Calculated properties

formula  space group  system  theory  result
NbSiP (100) surface  P4/nmm, No. 129  NbSiP termination above NbSiP  DFT-r2SCAN  electron work function 4.58 eV
CaBi2O6  P-31m, No. 162  -  PBEsol+D3(BJ)  volume per atom 14.7 Å³/atom
K3TaPo3Se  R3m, No. 160  -  r2SCAN+rVV10  electron band mass 1.10 m_0
Hg4Zn2S3Se3  P3m1, No. 156  -  PET-OMAD-S (machine-learned potential)  E_form -0.34 eV atom⁻¹
LaAgGa  C2/m, No. 12  -  DFT-r2SCAN  interband ε2 at 3 eV 7.9; interband ε2 at 5 eV 6.7
AlZrSbO6  P42nm  -  r2SCAN + spin-orbit coupling  valence-band spin splitting 0.00 meV; spin-orbit-induced spin splitting in the conduction band 0.00 meV
A15 elemental iron  -  biaxial ε∥ = -1.2%, (001) plane  MEAM (force field)  lowest zone-centre optic mode frequency (negative when imaginary) 131.1 cm⁻¹
PbTiO3 (lead(II) titanate)  R-3, No. 148  calculated at 300 K  r2SCAN+rVV10  lattice thermal conductivity along the a axis within a single 100 nm grain 4.5 W/m-K; b-axis lattice thermal conductivity of a single 100 nm grain 4.5 W/m-K; κL ∥ c (within one 100 nm grain) 1.0 W/m-K